Q: What does r2SCAN+rVV10 give for Sn<sub>4</sub>Se<sub>3</sub>SC<sub>4</sub>N<sub>4</sub>F<sub>4</sub> [Pm]?
A: The mean distance from S to its nearest neighbour is 1.611 Å and the mean distance from Se to its nearest neighbour is 1.775 Å.

Q: What does r²SCAN give for Li<sub>2</sub>RbPSe<sub>3</sub>S [Cm]?
A: The mean distance from S to its nearest neighbour is 2.050 Å and the mean distance from Se to its nearest neighbour is 2.215 Å.